First-principles data

Rh4Zn2GaSi in No. 123 by DFT-r2SCAN => distance to the convex hull 0.0 meV/atom, cohesive energy of the solid 4.74 eV atom⁻¹, density of states at the Fermi level 0.17 per eV per atom, unrenormalized Sommerfeld coefficient γ0 3.28 mJ/(mol K²), D_calc 10.19 g cm⁻³
La6Co13Pb in No. 140 by DFT-r2SCAN => distance to the convex hull 14 meV/atom, cohesive energy of the solid 4.51 eV atom⁻¹, density of states at the Fermi level 0.63 per eV per atom, unrenormalized Sommerfeld coefficient γ0 29.6 mJ/(mol K²), D_calc 7.83 g cm⁻³, heat of formation with spin-orbit effects included -0.125 eV atom⁻¹
Cu4Sn2S5 in R-3m by DFT-r2SCAN => distance to the convex hull 119 meV/atom, cohesive energy of the solid 3.64 eV atom⁻¹, density of states at the Fermi level 0.49 per eV per atom, unrenormalized Sommerfeld coefficient γ0 12.9 mJ/(mol K²), D_calc 5.21 g cm⁻³, heat of formation with spin-orbit effects included -0.282 eV atom⁻¹
BaLaAl in No. 44 by DFT-r2SCAN => distance to the convex hull 86 meV/atom, cohesive energy of the solid 3.41 eV atom⁻¹, density of states at the Fermi level 0.70 per eV per atom, unrenormalized Sommerfeld coefficient γ0 4.98 mJ/(mol K²), D_calc 4.19 g cm⁻³